Compound  Space group  Case  Functional  Calculated energy gap [eV]
KCs2P  Fm-3m  -  optPBE-vdW  0.3
Na3MgMn2O6  P1  -  HSE06  2.5
rhombohedral Mg₃Ga₂O₆  R3m  -  r2SCANh  4.1
monoclinic TaW₃O₁₂(NO₂)  C2  -  r2SCAN+U  2.1
monoclinic Ti₄Co₂LiIn₄  P2/m  -  PBEsol+DMFT  0.0
Y2AuCd  Fm-3m  -  HSE06  0.0
tetragonal SrB₂C₂  I4/mcm  lattice fixed to that of CaB₂C₂  HSE06  0.6
orthorhombic Zn₂ZrO₄  Pbam  -  M06  5.1